formula; symmetry; functional; result
Pt₃LaS₄; Pm3̄n; DFT (r2SCAN); unit cell volume (16 atoms) 305.1 Å³
MnFe7N2; P4/mmm; SevenNet-l3i5 (machine-learned potential); "unit cell volume 101.2 Å³; number of formula units Z 1"
VSr₃O₆; Cmc2₁; DFT (r2SCAN); "unit cell volume 666.8 Å³; number of atoms in the cell 40"
AgCsBrCl₂; I4/mmm; r²SCAN+rVV10; unit cell volume (20 atoms) 562.2 Å³
YKSeS; C2/m; TM; "unit cell volume 435.3 Å³; number of atoms in the cell 16"
GaInZn₃N₄; C2; DFT (r2SCAN); unit cell volume (36 atoms) 544.0 Å³
ordered Mg₀.₅Cd₀.₂₅Zn₀.₂₅O; Pmmm; DFT (PBEsol); "unit cell volume 84.02 Å³; number of atoms in the cell 8"
NiCoW₂Nb₄; R3̄m; DFT (LDA); "unit cell volume (hexagonal axes) 360.7 Å³; number of atoms in the cell 24"
La3NiSnO8; Cmcm; PBE+U; "unit cell volume 788.3 Å³; number of formula units Z 4"
In₁₁Ni₆La₄Sr; Cmmm; DFT (r2SCAN); unit cell volume (44 atoms) 971.5 Å³
FeMnSr₂O₆; P4/mmm; r²SCAN+U; "unit cell volume 113.4 Å³; number of formula units Z 1"
MgCN2; C2/m; DFT (LDA); unit cell volume (8 atoms) 84.72 Å³
RhNb₆Sb; Pm3̄; DFT (r2SCAN); "unit cell volume 142.0 Å³; number of formula units Z 1"
Pb2AsNbO6; Pmm2; DFT (PBE); unit cell volume (10 atoms) 157.3 Å³
MnCaS₂O₈; C2/m; r²SCAN0; unit cell volume (Z = 2) 306.7 Å³
WIn₂N₂; P6̄; DFT (r2SCAN); unit cell volume (60 atoms) 984.0 Å³
VNb₅Ta₂N₈; P3m1; DFT (PBE); "unit cell volume 206.2 Å³; number of atoms in the cell 16"
GeSiN₂O; Cm; DFT (LDA); unit cell volume (Z = 2) 124.1 Å³
AlZn₂AgSe₄; I4̄2m; DFT (r2SCAN); "unit cell volume (Z = 2) 378.6 Å³; volume per atom 23.66 Å³"
lanthanum zirconium oxide pyrochlore; -; MS2; "unit cell volume 1251 Å³; number of atoms in the cell 88; volume per atom 14.22 Å³"
distrontium germanide; Fm3̄m; hybrid DFT (HSE06); "unit cell volume 452.0 Å³; number of atoms in the cell 12"
PaY₃Na₃S₈; R3̄m; DFT (r2SCAN); "unit cell volume (hexagonal axes, 45 atoms) 1104 Å³; volume per atom 24.53 Å³"
ordered Mg₀.₅Zn₀.₅S; P4̄m2; OFR2; unit cell volume (4 atoms) 83.00 Å³
AlTlHfP₂; P4̄m2; DFT (PBEsol); "unit cell volume (Z = 1) 122.9 Å³; volume per atom 24.58 Å³"